Computed values

Compound  Space group  System  Functional  Remark  Result
Ra6Ru3O12Cl2  P-3m1  -  r²SCAN  -  average partial charge on radium by Bader partitioning 1.65 e; average partial charge on ruthenium by Bader partitioning 1.92 e; average partial charge on oxygen by Bader partitioning -1.16 e; average partial charge on chlorine by Bader partitioning -0.86 e
CaB2O(OH)6·2H2O  P-1  neutral B vacancy, site 2i at 0.12 0.82 0.84, B-rich  r²SCAN+rVV10  -  energy of formation with atoms fixed at their unrelaxed positions 12.31 eV; ΔM_tot 1 μ_B
GdRhIn  P-62m  -  r²SCAN  -  mean Gd Bader volume 17.9 Å^3; mean Rh Bader volume 24.6 Å^3; mean In Bader volume 21.8 Å^3
crystalline Pt₃Ni/amorphous ZrO₂ gate stack, interfacial oxygen 4.5 nm⁻²  -  -  r²SCAN  a learned potential made the glass; this method failed its lab check  metal gate effective work function 5.877 eV
Zn(HSO₄)₂  P2₁/c  -  r²SCAN  -  C11 75.9 GPa; C12 41.1 GPa; C13 15.6 GPa; C22 112 GPa; C23 29.2 GPa; C33 43.4 GPa
LiMgZnCoMn₂O₈  P4₃  -  r²SCAN+U  the magnetic order is undecided  maximum atomic magnetic moment μ_max 2.59 μ_B; saturation magnetisation μ_0M_s 0.51 T; energy gain of the FM state over the most stable alternative spin configuration 0.0 meV per magnetic atom
Y₂Ni₃AuSn₄  P-4m2  -  r²SCAN  -  bulk resistivity times mean free path along the axis where the product is largest 18.2 ×10⁻¹⁶ Ω m²
Cd₅(BO₃)₃F  Cm  CB electrons  r²SCAN + SOC  -  Seebeck coefficient (1e+18 cm⁻³ doping, 300 K) -372 μV K⁻¹; Seebeck coefficient (1e+19 cm⁻³ doping, 300 K) -185 μV K⁻¹; Seebeck coefficient (1e+20 cm⁻³ doping, 300 K) -55 μV K⁻¹